Ac2CeRb3S6 (space group C2/m) by r²SCAN+rVV10 => number of 5f electrons per actinium atom in filled states 0.4, centre of gravity of the occupied Ac 5f states with respect to the top of the valence band -2.68 eV, number of 3p electrons per sulfur atom in filled states 4.9, centre of gravity of the occupied S 3p states with respect to the top of the valence band -2.82 eV
ordered Na0.25Li1.75O (space group Imm2) by DFT (LDA) (remark: doubtful: it includes the strain energy of another functional's geometry) => E_form -1.96 eV per atom
C2NiSr (space group Amm2), evaluated at temperature T = 300 K by DFT-r2SCAN => a-axis lattice thermal conductivity of a single 100 nm grain 6.6 W/(m K), b-axis lattice thermal conductivity of a single 100 nm grain 11 W/(m K), lattice contribution to the thermal conductivity along c within one grain of size 100 nm 11 W/(m K)
Ti3SnO8 (space group C222) by BEEF-vdW => calculated band gap E_g 2.31 eV
Aurivillius-phase Bi4O15SrTi4 (space group Cmc21), (100) surface by DFT-r2SCAN => surface energy 0.84 J/m2
ClFe2H3O3 (space group C2/m) by r²SCAN+U => number of 3p electrons per chlorine atom in filled states 5.6, centre of gravity of the occupied Cl 3p states with respect to the top of the valence band -3.88 eV
brownmillerite AlMnO5Sr2 by r²SCAN+U => frequency of the highest phonon mode 863 cm⁻¹, highest LO phonon frequency at Γ 856 cm⁻¹, ⟨ω_ph⟩ 344 cm⁻¹, first-moment Debye temperature 660 K, widest gap in the phonon density of states 22 cm⁻¹, ZPVE 64.0 meV atom⁻¹
MnO8Os2 (space group P-1) by r²SCAN+rVV10 => d_NN(Os–O) 1.74 Å, d_NN(Mn–O) 1.98 Å
Si0.7N0.3 glass (2.320 g/cc) by r²SCAN+rVV10 (remark: a learned potential made the glass; this method failed its lab check; its conductivities tend to be low) => κ_AF at 300 K 0.780 W/(m K), thermal diffusivity at 300 K 0.461 mm²/s
Ag2CdSSe3Si (space group Cm), (001) in-plane biaxial strain of -1% by SevenNet-0 (machine-learned potential) => min. optical phonon freq. at Γ (imag. as negative) 30.34 cm⁻¹
C14H15NOS (space group Pc) by DFT-HSE06 => calculated band gap E_g 4.49 eV
B6HfO18Sr7 (space group R-3), N incorporated on the O sublattice, 18f lattice site located at 0.04, 0.16, 0.38 by DFT-HSE06 => (0/+) charge transition level above the VBM 0.79 eV, (0/+) charge transition level below the CBM 5.33 eV, (-/0) charge transition level above the VBM 2.27 eV, (-/0) charge transition level below the CBM 3.85 eV
BPt2 (space group Fddd) by DFT-r2SCAN => E_form -0.27 eV per atom
Br8Co2Tl3 (space group P-1) by r²SCAN+U+rVV10 => site-projected magnetic moment of Co 2.53 μB
Al2S5SeZn3 (space group R3), evaluated at temperature T = 300 K by DFT-r2SCAN => κ_L along a 9.9 W/(m K), κ_lat (b axis) 9.9 W/(m K), c-axis phonon thermal conductivity k_ph 9.2 W/(m K)
SnAsTe3 (space group R3m) by r²SCAN+D4 => interlayer sliding barrier 1.48 meV/Å^2, sliding energy barrier (higher value if there are two interlayer gaps) 1.48 meV/Å^2